{"compound": "orthorhombic PdS₂O₅", "space_group": "Cmcm", "method": "r2SCAN+rVV10", "minimum S–O interatomic distance [Å]": 1.51, "minimum Pd–O interatomic distance [Å]": 2.02}
{"compound": "cubic intermetallic Ba₂Sr₆IrPd", "space_group": "Fm3̄m", "method": "DFT (r2SCAN)", "minimum Sr–Ir interatomic distance [Å]": 2.98, "minimum Sr–Pd interatomic distance [Å]": 3.12, "minimum Ba–Sr interatomic distance [Å]": 4.31}
{"compound": "SrAg3Ga3", "space_group": "R-3m", "method": "DFT (r2SCAN)", "minimum Ag–Ga interatomic distance [Å]": 2.74, "minimum Sr–Ag interatomic distance [Å]": 3.21}
{"compound": "hexagonal calcium hydroxychloride (Ca(OH)Cl)", "space_group": "P6₃mc", "method": "DFT (r2SCAN)", "minimum O–H interatomic distance [Å]": 0.97, "minimum Ca–O interatomic distance [Å]": 2.33, "minimum H–Cl interatomic distance [Å]": 2.68}
{"compound": "orthorhombic intermetallic Mg₂Au₂Zn", "space_group": "Immm", "method": "DFT (r2SCAN)", "minimum Au–Zn interatomic distance [Å]": 2.57, "minimum Mg–Au interatomic distance [Å]": 2.81}
{"compound": "tetragonal intermetallic La₂AgIn₈", "space_group": "P4/mmm", "method": "DFT (r2SCAN)", "minimum Ag–In interatomic distance [Å]": 2.87, "In–In nearest-neighbor distance [Å]": 3.10, "minimum La–In interatomic distance [Å]": 3.33}
{"compound": "monoclinic intermetallic Ca₂Mg₃Rh₂", "space_group": "C2/m", "method": "DFT (r2SCAN)", "minimum Mg–Rh interatomic distance [Å]": 2.67, "minimum Ca–Rh interatomic distance [Å]": 2.99}
{"compound": "orthorhombic intermetallic Ca₂FeRh₂", "space_group": "Immm", "method": "DFT (r2SCAN)", "minimum Fe–Rh interatomic distance [Å]": 2.48, "minimum Ca–Rh interatomic distance [Å]": 3.01}
{"compound": "cubic intermetallic HfTiMo₄", "space_group": "F4̄3m", "method": "DFT (r2SCAN)", "Mo–Mo nearest-neighbor distance [Å]": 2.64, "minimum Hf–Mo interatomic distance [Å]": 3.10, "minimum Ti–Mo interatomic distance [Å]": 3.10}
{"compound": "orthorhombic intermetallic Ba₂Rh₃", "space_group": "Cmce", "method": "DFT (r2SCAN)", "Rh–Rh nearest-neighbor distance [Å]": 2.59, "minimum Ba–Rh interatomic distance [Å]": 3.19}
{"compound": "Sc4Co4Ge7", "space_group": "I4/mmm", "method": "DFT (r2SCAN)", "minimum Co–Ge interatomic distance [Å]": 2.45, "Ge–Ge nearest-neighbor distance [Å]": 2.47, "minimum Sc–Ge interatomic distance [Å]": 2.71}
{"compound": "cubic intermetallic ScCu₆Al", "space_group": "Pm3̄", "method": "DFT (r2SCAN)", "Cu–Cu nearest-neighbor distance [Å]": 2.31, "minimum Cu–Al interatomic distance [Å]": 2.62, "minimum Sc–Cu interatomic distance [Å]": 2.64}
{"compound": "orthorhombic tellurium disulfide (TeS₂)", "space_group": "Pbcn", "method": "r2SCAN+rVV10", "minimum Te–S interatomic distance [Å]": 2.38}
{"compound": "CaPd4As3", "space_group": "P4/mmm", "method": "DFT (r2SCAN)", "As–As nearest-neighbor distance [Å]": 2.45, "minimum Pd–As interatomic distance [Å]": 2.51, "minimum Ca–As interatomic distance [Å]": 3.26}
{"compound": "triclinic gadolinium ruthenium oxide GdRuO₄", "space_group": "P1̄", "method": "DFT (r2SCAN)", "minimum Ru–O interatomic distance [Å]": 1.87, "minimum Gd–O interatomic distance [Å]": 2.23}
{"compound": "rhombohedral sodium silver bromide Na₄AgBr₅", "space_group": "R3̄m", "method": "r2SCAN+rVV10", "minimum Ag–Br interatomic distance [Å]": 2.89, "minimum Na–Br interatomic distance [Å]": 2.94}
{"compound": "rhombohedral Ra₂Mg(BO₃)₂", "space_group": "R3̄m", "method": "DFT (r2SCAN)", "minimum B–O interatomic distance [Å]": 1.39, "minimum Mg–O interatomic distance [Å]": 2.15, "minimum Ra–O interatomic distance [Å]": 2.79}
{"compound": "monoclinic zirconium nickel palladium arsenide Zr₃NiPd₃As₄", "space_group": "Pm", "method": "DFT (r2SCAN)", "minimum Ni–As interatomic distance [Å]": 2.40, "minimum Pd–As interatomic distance [Å]": 2.46, "minimum Zr–As interatomic distance [Å]": 2.65}
{"compound": "tetragonal intermetallic LaYMg", "space_group": "I4mm", "method": "DFT (r2SCAN)", "minimum Y–Mg interatomic distance [Å]": 3.31, "minimum La–Mg interatomic distance [Å]": 3.48}
{"compound": "tetragonal intermetallic FeCo₇", "space_group": "P4/mmm", "method": "DFT (r2SCAN)", "Co–Co nearest-neighbor distance [Å]": 2.46, "minimum Fe–Co interatomic distance [Å]": 2.49}
{"compound": "hexagonal yttrium nickel silicide Y₂NiSi₃", "space_group": "P6/mmm", "method": "DFT (r2SCAN)", "minimum Ni–Si interatomic distance [Å]": 2.22, "minimum Y–Si interatomic distance [Å]": 3.04}
{"compound": "C12H11Br4NO2", "space_group": "P21", "method": "r2SCAN+rVV10", "minimum C–H interatomic distance [Å]": 1.09, "minimum C–N interatomic distance [Å]": 1.16, "minimum C–O interatomic distance [Å]": 1.42, "C–C nearest-neighbor distance [Å]": 1.44, "minimum C–Br interatomic distance [Å]": 1.91}
{"compound": "tetragonal titanium vanadium palladium nitride TiV₂PdN", "space_group": "P4/mmm", "method": "DFT (r2SCAN)", "minimum V–N interatomic distance [Å]": 1.97, "minimum Ti–N interatomic distance [Å]": 2.07, "minimum Ti–Pd interatomic distance [Å]": 2.78}
{"compound": "rhombohedral potassium cerium hafnium selenide K₄Ce₃HfSe₈", "space_group": "R3̄m", "method": "r2SCAN+rVV10", "minimum Hf–Se interatomic distance [Å]": 2.75, "minimum Ce–Se interatomic distance [Å]": 2.97, "minimum K–Se interatomic distance [Å]": 3.23}